Simulation summary

We ran r2SCAN on tetragonal K2BaAcF8 (I-4m2, tetragonal) and found that its density of states at the Fermi energy is 1.30 per eV per atom. When tetragonal Ti2NbGa (P4/mmm, tetragonal) is calculated with r2SCAN, the density of states at the Fermi energy is 1.08 per eV per atom. We ran r2SCAN on trigonal PdPtSb2 (P-3m1, trigonal) and found that its density of states at the Fermi energy is 0.47 per eV per atom. When orthorhombic Y2CoAs (Amm2, orthorhombic) is calculated with r2SCAN, the density of states at the Fermi energy is 0.39 per eV per atom. When orthorhombic LaMg3Ag (Pnma, orthorhombic) is calculated with r2SCAN, the density of states at the Fermi energy is 0.67 per eV per atom. When tetragonal Sc3Zn5 (I4/mmm, tetragonal) is calculated with r2SCAN, the density of states at the Fermi energy is 0.25 per eV per atom. When cubic YbPd3B (Pm-3m, cubic) is calculated with r2SCAN, the density of states at the Fermi energy is 1.55 per eV per atom. We ran r2SCAN on Pd2Au2Zn7 (C2/m) and found that its density of states at the Fermi energy is 0.26 per eV per atom.